DFT results

* Cl5 Cs2 In1 (I4mm): r2SCAN meta-GGA minimum optical phonon frequency ω_min at the Γ point (imaginary modes negative) 29.84 cm-1, average ε∞ 2.485, zero-frequency electronic refractive index (directional average) 1.576, linear birefringence (e-ray index minus o-ray index) -0.036